HSE06 gives Cs$_3$Bi$_7$Se$_{12}$ (Cm) a theoretical least direct gap of 1.14 eV.
PBEsol predicts that Pd$_2$NiPtSi$_2$ (P2$_1$/m) (4 + 4 superlattice) has a formation energy of -0.70 eV per atom.
r2SCAN gives Pb$_2$HfO$_6$ (P4$_2$/mnm) a nearest neighbours (Hf–O) of 2.08 Å and a nearest neighbours (Pb–O) of 2.16 Å.
r2SCAN gives Sr$_2$CaTaO$_6$ (P2$_1$/c) a field gradient Vzz (Sr) of -3.96 ×10²¹ V/m², a field gradient's asymmetry (Sr) of 0.16, a quadrupole coupling size (Sr) of 29.2 MHz, a highest NQR line (Sr) of 4.86 MHz, a field gradient Vzz (Ca) of -1.28 ×10²¹ V/m² and a field gradient's asymmetry (Ca) of 0.66.